| Crystal | Space group | System | Method | Volume per atom [Å³ per atom] |
|---|---|---|---|---|
| tetragonal TaYSb | P4/nmm | - | optB88-vdW | 23.2 |
| trigonal AlBN2 | P3m1 | P = 5 GPa | r2SCAN | 8.1 |
| tetragonal HfMgN2 | I41/amd | - | HSE06 | 11.2 |
| tetragonal ZnAuZrHf | P4mm | - | PBEsol | 18.4 |